First-principles data

We ran r2SCAN with spin–orbit coupling on holes in AgV3O8 (P21/m) (remark: The undoped crystal's own electrons and holes change the coefficient by 10 μV/K or more up to 10¹⁸ per cm³ at 600 K and up to 10²⁰ at 900 K, and the second set's often at heavier doping and lower temperature too. Those values, of which some even have their sign reversed, hang on the gap, and on giving electrons and holes the same relaxation time. r2SCAN usually makes a gap too narrow. HSE06 gives these bands a gap of 2.04 eV; The holes are so heavy that they may hop rather than move in bands, which the calculation assumes) and found that its 600 K Seebeck coefficient when doped to 1e+18 carriers per cubic centimeter is 511 μV/K, its 600 K Seebeck coefficient when doped to 1e+19 carriers per cubic centimeter is 604 μV/K, its 600 K Seebeck coefficient when doped to 1e+20 carriers per cubic centimeter is 409 μV/K and its 600 K Seebeck coefficient when doped to 1e+21 carriers per cubic centimeter is 208 μV/K.

We ran r2SCAN+rVV10 shifted to the HSE06 gap on HfI$_{4}$ (hafnium tetraiodide) (C2/c) and found that its energy at which direct absorption first reaches 1 per micrometre is 3.02 eV, its computed onset energy in excess of the band gap E$_{g}$ is 0.16 eV, its energy at which direct absorption first reaches 10 per micrometre is 3.21 eV, its absorption coefficient at 589 nm from direct transitions is 0.00 per μm and its ideal PCE at 0.5 μm absorber thickness (direct transitions only) is 4.5 %.

We ran r2SCAN on In$_{3}$ZnY$_{4}$ (P4/mmm) and found that its reflectivity for light of wavelength 450 nm is 60 %, its reflectivity for light of wavelength 550 nm is 57 %, its reflectivity for light of wavelength 633 nm is 58 % and its reflectivity for light of wavelength 650 nm is 58 %.

When BaAcO₂Br (I4mm) is calculated with r2SCAN+rVV10, the energy separation ΔE to the next valence band is 0.08 eV.